Calculated properties

Within r2SCAN, ZrRu2Be [Fm-3m, #225] is found to have a unit cell volume (16 atoms) of 227.2 Å³. LaIrCoO6 [P312, #149] was studied in HSE06, where its unit cell volume (9 atoms) equals 114.0 Å³. Within HSE06, tristrontium diarsenide (Sr3As2) [P-3m1, #164] (remark: doubtful: it relaxed to a cell whose proportions differ from the given one's by over 8%) is found to have a unit cell volume of 168.6 Å³ and a number of formula units Z of 1. TaNbN2 [P-6m2, #187] was studied in optB88-vdW, where its unit cell volume equals 44.02 Å³, its number of formula units Z equals 1 and its volume per atom equals 11.01 Å³. Mn2VO4 [C2/m] was studied in r2SCAN, where its unit cell volume equals 154.8 Å³ and its number of atoms in the cell equals 14. Within r2SCAN, La7Gd9Si8O40 [P1, #1] is found to have a unit cell volume of 874.9 Å³ and a number of formula units Z of 1. magnesium silicon nitride (MgSiN2) [R-3m, #166] was studied in PBE, where its unit cell volume (hexagonal axes) equals 104.2 Å³ and its number of formula units Z equals 3. Within r2SCAN, La2GaGe2 [Immm] is found to have a unit cell volume (Z = 2) of 247.7 Å³. Ti8Mg3Cd [C2/m, #12] was studied in PET-MAD-S 1.6 (machine-learned potential), where its unit cell volume equals 446.7 Å³, its number of formula units Z equals 2 and its volume per atom equals 18.61 Å³. Within PBEsol, TlBiF6 [R-3m, #166] is found to have a unit cell volume (hexagonal axes, Z = 3) of 421.1 Å³. Within optPBE-vdW, K2PbBr4 [C2/m] (remark: doubtful: it relaxed to a cell whose proportions differ from the given one's by over 8%) is found to have a unit cell volume (Z = 2) of 505.1 Å³. SrAg4Sb2 [R-3m, #166] was studied in OFR2, where its unit cell volume (hexagonal axes) equals 479.2 Å³, its number of formula units Z equals 3 and its volume per atom equals 22.82 Å³. (NH4)2Mn(H2P2O7)2·2H2O [P-1, #2] was studied in r²SCAN+U+rVV10, where its unit cell volume equals 364.3 Å³ and its number of formula units Z equals 1. rock-salt InN [Fm-3m] was studied in HISS, where its unit cell volume (Z = 4) equals 97.61 Å³ and its volume per atom equals 12.20 Å³. Within r2SCAN, AgBiSe [Pnma, #62] is found to have a unit cell volume of 371.0 Å³, a number of atoms in the cell of 12 and a volume per atom of 30.92 Å³. Within r2SCAN, Au3In2Sn [Immm, #71] is found to have a unit cell volume (Z = 2) of 275.4 Å³. Within SevenNet-l3i5 (machine-learned potential), Hf3CoNiSi3 [Cmc21] is found to have a unit cell volume (32 atoms) of 488.1 Å³. CsLiHgS2 [I-4m2, #119] was studied in HSE06, where its unit cell volume (Z = 2) equals 262.0 Å³. Within r2SCAN, BaW2O7 [P21/c, #14] is found to have a unit cell volume (40 atoms) of 549.2 Å³. RbMn2VO7 [P2/c] was studied in PBE+U, where its unit cell volume equals 277.4 Å³, its number of formula units Z equals 2 and its volume per atom equals 12.61 Å³. Within r2SCAN, Sc15Ta16SbO64 [C2, #5] is found to have a unit cell volume (Z = 2) of 2252 Å³. Within PBE0, Y15FeO16(O2)8 [Cm, #8] is found to have a unit cell volume of 1211 Å³ and a number of formula units Z of 2. Cu6Zn5Si [Cmmm, #65] was studied in r2SCAN, where its unit cell volume (24 atoms) equals 296.9 Å³. Within r2SCAN, Ca5Fe2(CO3)8 [P1] is found to have a unit cell volume of 454.4 Å³, a number of formula units Z of 1 and a volume per atom of 11.65 Å³. V2CrTe6 [C2/m, #12] was studied in r²SCAN+rVV10, where its unit cell volume (18 atoms) equals 470.4 Å³. Within PBEsol, Al2PSb [R3m, #160] is found to have a unit cell volume (hexagonal axes) of 295.5 Å³, a number of formula units Z of 3 and a volume per atom of 24.63 Å³. Within HSE06, SnPb5S2Te4 [Cm, #8] is found to have a unit cell volume of 769.7 Å³ and a number of atoms in the cell of 24. TiOTe [P3m1] was studied in MACE-MPA-0 (machine-learned potential), where its unit cell volume equals 59.00 Å³ and its number of formula units Z equals 1. Within r²SCAN+rVV10, K3As2Br9 [P-3m1] is found to have a unit cell volume (Z = 1) of 441.6 Å³. PdSe2F [C2221] was studied in PBEsol, where its unit cell volume equals 295.2 Å³ and its number of formula units Z equals 4. BeMg2Zn2Te5 [R3m, #160] was studied in HISS, where its unit cell volume (hexagonal axes) equals 873.8 Å³ and its number of atoms in the cell equals 30. Within r²SCAN+rVV10, Pb2NiN2 [Fmmm, #69] is found to have a unit cell volume of 349.8 Å³, a number of formula units Z of 4 and a volume per atom of 17.49 Å³.